DFT (r2SCAN) run on Ca₃Mg₇Ir₄ (C2/m) finished: energy above hull = 69 meV/atom, cohesive energy = 3.67 eV/atom, states at Fermi level = 0.28 per eV per atom, unenhanced Sommerfeld coefficient = 9.2 mJ/(mol K²), density = 6.08 g/cm³, formation energy with spin-orbit coupling = -0.302 eV/atom
DFT (r2SCAN) run on Sc2Ir3Al9 (Cmcm) finished: energy above hull = 0.0 meV/atom, cohesive energy = 5.31 eV/atom, states at Fermi level = 0.33 per eV per atom, unenhanced Sommerfeld coefficient = 10.9 mJ/(mol K²), density = 6.80 g/cm³, formation energy with spin-orbit coupling = -0.891 eV/atom
DFT (r2SCAN) run on a-Zr-Cu-Mo-N (27 at.% Cu, 26 at.% Mo and 16 at.% N, balance Zr) (remark: a learned potential made the glass) finished: vibrational entropy at 300 K = 3.68 k_B per atom, zero-point energy = 39.2 meV/atom
r²SCAN+rVV10 run on a-Se-Ge-Sn (21 at.% Ge and 15 at.% Sn, balance Se) (remark: a learned potential made the glass) finished: vibrational entropy at 300 K = 4.98 k_B per atom, zero-point energy = 26.3 meV/atom
DFT (r2SCAN) run on RbGd₂CuS₄ (Cmcm) finished: vibrational entropy (50 K) = 33.6 J/(mol K), vibrational entropy (100 K) = 100.0 J/(mol K), vibrational entropy (200 K) = 206.4 J/(mol K), vibrational entropy (298 K) = 278.4 J/(mol K), vibrational entropy (600 K) = 412.8 J/(mol K), vibrational entropy (1000 K) = 513.6 J/(mol K)
DFT (r2SCAN) run on sibirskite (CaBO₂(OH)) finished: vibrational entropy (50 K) = 4.2 J/(mol K), vibrational entropy (100 K) = 19.2 J/(mol K), vibrational entropy (200 K) = 54.6 J/(mol K), vibrational entropy (298 K) = 84.6 J/(mol K), vibrational entropy (600 K) = 154.8 J/(mol K), vibrational entropy (1000 K) = 219.0 J/(mol K)
DFT (r2SCAN) run on Hf₂Co₂Ga (Immm) finished: energy above hull = 78 meV/atom, cohesive energy = 5.40 eV/atom, states at Fermi level = 0.57 per eV per atom, unenhanced Sommerfeld coefficient = 6.70 mJ/(mol K²), density = 11.63 g/cm³, formation energy with spin-orbit coupling = -0.398 eV/atom
DFT (r2SCAN) run on V2Mo4Ge3C3 (C2/c) finished: energy above hull = 78 meV/atom, cohesive energy = 5.76 eV/atom, states at Fermi level = 0.54 per eV per atom, unenhanced Sommerfeld coefficient = 15.1 mJ/(mol K²), density = 8.03 g/cm³
DFT (r2SCAN) run on La₂Pt₆Ga (C2/m) finished: energy above hull = 15 meV/atom, cohesive energy = 6.01 eV/atom, states at Fermi level = 0.39 per eV per atom, unenhanced Sommerfeld coefficient = 8.19 mJ/(mol K²), density = 14.63 g/cm³, formation energy with spin-orbit coupling = -0.992 eV/atom
PBEsol+DMFT run on L10 PtPd, cell parameters taken from MnPd finished: electronic heat capacity coefficient γ = 6.168 mJ/(mol K²)
PBEsol+DMFT run on Sc₂CoSn (P4/mmm) finished: electronic heat capacity coefficient γ = 12.872 mJ/(mol K²)
DFT (r2SCAN) run on YPtIn₅ (P4/mmm) finished: energy above hull = 25 meV/atom, cohesive energy = 3.66 eV/atom, states at Fermi level = 0.38 per eV per atom, unenhanced Sommerfeld coefficient = 6.23 mJ/(mol K²), density = 8.72 g/cm³, formation energy with spin-orbit coupling = -0.541 eV/atom
DFT (r2SCAN) run on La2RhCuGe4 (Amm2) finished: energy above hull = 0.0 meV/atom, cohesive energy = 4.90 eV/atom, states at Fermi level = 0.37 per eV per atom, unenhanced Sommerfeld coefficient = 6.88 mJ/(mol K²), density = 7.47 g/cm³
PBEsol+DMFT run on Co₂PtPd₈ (C2/m), cell parameters taken from Co₂PtNi₈ finished: electronic heat capacity coefficient γ = 112.6 mJ/(mol K²)
DFT (r2SCAN) run on Ba₂Ni₂Al (C2/c) finished: energy above hull = 229 meV/atom, cohesive energy = 3.47 eV/atom, states at Fermi level = 0.55 per eV per atom, unenhanced Sommerfeld coefficient = 6.55 mJ/(mol K²), density = 5.32 g/cm³
DFT (r2SCAN) run on HfCo4Al8 (I4/mmm) finished: energy above hull = 42 meV/atom, cohesive energy = 4.60 eV/atom, states at Fermi level = 0.49 per eV per atom, unenhanced Sommerfeld coefficient = 15.1 mJ/(mol K²), density = 5.99 g/cm³, formation energy with spin-orbit coupling = -0.443 eV/atom